| Compound | Symmetry | Theory | CIELAB lightness L* | Redness (a*) | CIE 1976 b* coordinate | CIELAB chroma |
|---|---|---|---|---|---|---|
| hafnium(III) chloride | No. 193 | r2SCAN+rVV10 | 65 | -9 | 42 | 42 |
| LaPt3P | No. 107 | DFT-r2SCAN | 70 | 4 | -8 | 9 |
| Pd2SnSe3 | No. 164 | DFT-r2SCAN | 81 | -2 | 5 | 5 |
| SrRh2As2 | P4/nmm | DFT-r2SCAN | 75 | 0.00 | 7 | 7 |